Computed values

[r2SCAN] orthorhombic Au4Pd3Sc (space group Immm, #71): ε_1 at 633 nm = 3.6, optical dielectric constant (imaginary part, 633 nm) = 22
[r²SCAN+rVV10] Ag(100)/ZnSb(010) interface: shortest interatomic distance across the interface = 2.54 Å, potential step due to the interface dipole = -0.204 eV
[r2SCAN] SrCaAl2Si2N6 (space group P1) (remark: signs depend on the cell's orientation): piezoelectric charge constant (d31) = 1.3 pC/N, piezoelectric charge constant (d32) = -0.5 pC/N, piezoelectric charge constant (d33) = -2.4 pC/N, piezoelectric charge constant (d34) = 0.0 pC/N, piezoelectric charge constant (d35) = -4.3 pC/N, piezoelectric charge constant (d36) = 3.8 pC/N
[r2SCAN] CoPdO2 delafossite, -0.8% biaxial strain in the (10-10) plane: lowest Γ-point phonon frequency excluding acoustic modes (imaginary reported as negative) = 163.3 cm-1
[HSE06] SnSi5Ge6 (space group P2), Sb substituting for Ge (next to 3 Si and 1 Sn), 1 in 12 (remark: doubtful: it includes the strain energy of another functional's geometry): substitution energy = 1.2 eV
[r²SCAN+rVV10] monoclinic PaCu2Li2Te4 (space group C2/m, #12): single-layer ionization energy (IE) = 4.00 eV, monolayer electron affinity = 3.51 eV, monolayer thickness t (top to bottom atomic plane) = 4.16 Å, bulk layer spacing d = 7.26 Å, distance of closest approach between atoms of different layers = 3.46 Å
[r2SCAN] K4Ru2H7P4O18 (space group P21/c): site-projected magnetic moment of Ru = 1.06 μ_B
[r²SCAN+rVV10] germanium-arsenic-selenium-sulfur glass (19 at.% Ge, 17 at.% As, 31 at.% Se and 33 at.% S) (remark: a learned potential made the glass): mass density (ρ) = 3.557 g cm⁻³, modulus of elasticity = 14.954 GPa, average coordination number = 2.550, bond length averaged over all bonds = 2.322 Å, energy of formation = -0.174 eV per atom